Computed values

## Hg1 Mg1 Se2 (P3m1, no. 156), Hg self-interstitial, in the growth regime where the defect forms most readily
r²SCAN+rVV10 with HSE06 band edges results
remark: further charges may be stable
formation energy with Fermi level in mid gap: 0.91 eV

## half-Heusler ScPtSb (F-43m), Sn on Sb's site, in the growth that favours it most
r²SCAN with HSE06 band edges results
remark: Its formation energy is below zero at every Fermi level, so either the crystal takes up this defect in bulk, or a competing phase that would limit it isn't listed
formation energy with Fermi level in mid gap: -0.77 eV

## S1 Se1 Zn2 (P3m1, no. 156), F-on-Se substitution, in the growth regime where the defect forms most readily
r²SCAN with HSE06 band edges results
formation energy with Fermi level in mid gap: 0.86 eV

## B1 Ca3 N3 (P4/mmm, no. 123), La-on-Ca substitution, at (0, 0, 0) on Wyckoff site 1a, growth optimized to form this defect
r²SCAN with HSE06 band edges results
remark: further charges may be stable
formation energy with Fermi level in mid gap: -0.33 eV

## Li2 Se4 Sn1 Zn1 (Pc, no. 7), F-on-Se substitution, at (0.38, 0.33, 0.25) on Wyckoff site 2a, growth optimized to form this defect
r²SCAN with HSE06 band edges results
remark: further charges may be stable
formation energy with Fermi level in mid gap: 1.76 eV

## Ag2 Ga2 Se3 Te1 (C2, no. 5), Fe-on-Ga substitution, in the growth regime where the defect forms most readily
r²SCAN+rVV10 with HSE06 band edges results
formation energy with Fermi level in mid gap: 0.33 eV

## Rb2Zn2AsP (P-6m2), O on As's site, in the growth that favours it most
r²SCAN+rVV10 with HSE06 band edges results
remark: further charges may be stable
formation energy with Fermi level in mid gap: 2.46 eV

## Se2 Sr1 Te1 (Pm, no. 6), N-on-Se substitution, growth environment most conducive to this defect, lattice site 2c (-0.01, 0.25, 0.65)
r²SCAN+rVV10 with HSE06 band edges results
formation energy with Fermi level in mid gap: 3.42 eV